At the r²SCAN+U level, the (11-3) surface of La2TiVO6 (space group P21/c) shows a valence band maximum below the vacuum level of 3.52 eV.

At the DFT (r2SCAN) level, the Ti-Mn-Co-Ga compound TiMnCoGa (space group F-43m) shows a magnetization M of 1.11 μ_B/atom.

According to r²SCAN+rVV10, the potassium lutetium selenide KLuSe2 (space group R-3m) has a zz component of the K electric-field-gradient tensor in its principal axis system of -1.68 ×10²¹ V/m², an EFG asymmetry parameter η at the K site of 0.00, a K quadrupolar coupling magnitude of 2.44 MHz, a highest nuclear quadrupole resonance frequency of potassium of 1.22 MHz, a zz component of the Lu electric-field-gradient tensor in its principal axis system of 1.92 ×10²¹ V/m² and an EFG asymmetry parameter η at the Lu site of 0.00.

At the hybrid DFT (HSE06) level, AgRaSH (space group P4/nmm) shows a computed band-gap energy of 2.40 eV.

At the DFT (r2SCAN) level, Ti2ZnIn (space group I4/mmm) shows a ħω_p (intraband, unscreened) of 3.67 eV, a lowest unscreened intraband plasma energy over electric-field directions of 2.08 eV, a lowest plasmon energy ħω_pl of 14.18 eV, an absorptance averaged over the solar spectrum in the opaque limit of 46 %, a light transmittance τ_v of a 10 nm layer of 25 % and an energy width ΔE of the hyperbolic window of 0.00 eV.

At the r²SCAN+rVV10 level, In2Te3 (indium(III) telluride) (space group Cm) (remark: elastically unstable) shows a ρ_calc of 6.14 g/cm^3. Measurements on In2Te3 (F-43m) find a density of 5.8 g/cm³.

According to DFT (r2SCAN), the niobium germanide Nb4Ge3 (space group C2/c) has a magnetization M of 0.00 μ_B/atom.

According to DFT (r2SCAN), the Ta-Mn-Pt compound TaMnPt6 (space group P4/mmm) (remark: metallic, and in good metals electrons carry most of the heat) has a Pugh's ratio B/G of 2.33, a longitudinal wave velocity of 4.57 km s⁻¹, a transverse speed of sound of 2.39 km s⁻¹, a Debye-averaged speed of sound of 2.67 km s⁻¹, a Debye temperature of 320 K and a minimum lattice thermal conductivity of 0.84 W m-1 K-1.

According to DFT (r2SCAN), the Zr-Cu-Al compound Zr5CuAl2 (space group Pbam) has a zz component of the Cu electric-field-gradient tensor in its principal axis system of 2.24 ×10²¹ V/m², an EFG asymmetry parameter η at the Cu site of 0.19, a Cu quadrupolar coupling magnitude of 11.9 MHz, a highest nuclear quadrupole resonance frequency of copper of 5.99 MHz, a zz component of the Al electric-field-gradient tensor in its principal axis system of 1.04 ×10²¹ V/m² and an EFG asymmetry parameter η at the Al site of 0.02.

According to r²SCAN+rVV10, NpCl3F (space group C2/m) has an intralayer electron effective mass of 4.6 m_e, an electron DOS mass m_de of 3.8 m_e, a N_C (300 K) of 1.9e+20 per cm³, an energy distance to the next-lowest conduction band with the same spin orientation of 0.18 eV, an E_CBM(opposite spin) − E_CBM of 0.86 eV and an effective mass of holes of 6.6 m_e.

At the DFT (r2SCAN) level, Y5ZnSi2 (space group I4/mcm) shows a first-neighbor distance r(Si–Si) of 2.59 Å, a minimum Y–Si interatomic distance of 2.97 Å and a minimum Y–Zn interatomic distance of 3.17 Å.

According to r²SCAN+rVV10, cubic Ir (110) grown on monoclinic Bi2O3 (10-1) has a minimum interfacial distance of 2.00 Å and an interface dipole potential step ΔV of 1.39 eV.

At the hybrid DFT (HSE06) level, the terbium manganese oxide TbMnO4 (space group I41/amd) (remark: 4f levels left out) shows a computed direct gap E_g^dir of 3.27 eV.

At the HISS level, La4BiSbO4 (space group Cmmm) shows a volume per atom of 23.2 A^3/atom.

According to vdW-DF3-opt1, Zn on the Rh site (ZnRh) in Ti-Rh compound TiRh3 (space group Pm-3m) (1 in 24) has a density of electronic states g(E) within roughly 0.4 eV on either side of the Fermi level of 0.870 states/eV per atom.

At the PBEsol+D3(BJ) level, the Cu-Sn-Bi compound CuSnBi (space group F-43m) shows a C11 of 126.6 GPa, a C12 of 57.10 GPa and a C44 of -0.12 GPa.

According to r²SCAN+rVV10, the yttrium iridium arsenide Y6IrAs2 (space group P-62m) has a total spin moment (SOC included) of 3.66 μB per formula unit.

At the hybrid DFT (HSE06) level, the europium magnesium tantalum oxide Eu2MgTaO6 (space group P21/c) shows a computed band-gap energy of 0.00 eV.

According to PBEsol+DMFT, S on the N site (SN) in MoTiCN (space group P63mc) (1 in 8) has a largest screened d-shell local moment in the paramagnetic phase of 0.233 μ_B and a largest instantaneous d-shell magnetic moment of 1.735 μ_B.

At the hybrid DFT (HSE06) level, Ti3GeO8 (space group P2/m) shows a magnetization M of 0.00 μ_B/atom.

At the DFT (r2SCAN) level, the 57Fe Mössbauer spectrum of zirconium niobium iron boride Zr2NbFe5B2 (space group P4/mbm) shows a mean isomer shift δ (vs. α-Fe) of -0.10 mm/s.

According to DFT (r2SCAN), GdSrBaSbO6 (space group P-1) has a minimum Sb–O interatomic distance of 1.99 Å, a minimum Gd–O interatomic distance of 2.25 Å, a minimum Sr–O interatomic distance of 2.60 Å and a minimum Ba–O interatomic distance of 2.74 Å.

At the hybrid DFT (HSE06) level, Si on Ga's site next to a vacancy of In in InGaZnO4 (space group P2/m) (an ordered alloy) (remark: Si_Ga–v_In(+1) can rearrange into a lower defect; the host may rearrange around Si_Ga–v_In(+1); Si_Ga–v_In can rearrange into a lower defect) shows a (+/-) transition level above the valence band of 1.15 eV and a (+/-) transition level below the conduction band of 1.83 eV.

At the DFT (r2SCAN) level, the rubidium dysprosium oxide RbDyO2 (space group R-3m) (at 300 K) shows a median mean free path of heat carriers of 19 nm, a median group velocity of heat-carrying phonons of 2.4 km s⁻¹ and a median phonon lifetime (heat-carrying modes) of 8.7 ps.

At the DFT (r2SCAN) level, YP5 (yttrium pentaphosphide) (space group P21/m) shows an ε_∞ (r2SCAN) of 11.35.

At the hybrid DFT (HSE06) level, Bi3SbS6 (space group R-3m) shows a computed band-gap energy of 0.98 eV.

At the PET-OMat-S (machine-learned potential) level, the manganese copper telluride MnCu3Te4 (space group P-43m) shows a bulk modulus K of 19 GPa.

At the r²SCAN+rVV10 level, GdRb3I4Br2 (space group C2) shows a minimum Gd–Br interatomic distance of 2.83 Å, a minimum Gd–I interatomic distance of 3.07 Å and a minimum Rb–Br interatomic distance of 3.37 Å.

At the r²SCAN+rVV10 level, C3H5NS2 (space group P-1) shows a lattice vibrational free energy at 50 K of 203 meV/atom, a lattice vibrational free energy at 100 K of 201 meV/atom, a lattice vibrational free energy at 200 K of 194 meV/atom, a lattice vibrational free energy at 298 K of 182 meV/atom, a lattice vibrational free energy at 600 K of 127 meV/atom and a lattice vibrational free energy at 1000 K of 17 meV/atom.

At the DFT (r2SCAN) level, the titanium oxide Ti8O15 (space group C2/m) shows a shear elastic modulus of 72 GPa and an elastic modulus (E) of 191 GPa.

According to DFT (r2SCAN), Ga2ZnGeP4 (space group I-42m) has a computed band-gap energy of 1.57 eV.

At the r²SCAN+SOC level, C12H5Cl2N5O7 (space group P-1) shows an energy separation of the spin-split valence bands of 0.00 meV, a coefficient α of the SOC-induced valence-band spin splitting of 0.00 eV Å, a conduction-band spin splitting Δ_c of 0.00 meV and a conduction-band spin-splitting coefficient α of 0.00 eV Å.